CsNa2As (R3m, no. 160) | HSE12s | calculated Eg (direct): 0.511 eV
Ba3GaN3 (Pnma, no. 62), temperature: 300 | Boltzmann equation in PET-MAD, on a structure that the potential relaxed and DFT didn't | mean LTC at 300 K (phonon Boltzmann equation, machine-learned force field): 1.40 W/m-K | lattice thermal conductivity along the most conductive direction at 300 K from the Boltzmann transport equation with a machine-learned potential: 1.83 W/m-K | smallest eigenvalue of κ_lat (ML potential, phonon BTE, T = 300 K): 1.14 W/m-K | anisotropy factor κ_lat(max)/κ_lat(min) at T = 300 K from the BTE with MLIP force constants: 1.61 | directionally averaged lattice thermal conductivity κL of the isotopically pure crystal at 300 K from the phonon BTE with an ML potential: 1.40 W/m-K | average fractional linewidth Γ/ω at T = 300 K from the phonon BTE with an ML potential: 4.48 %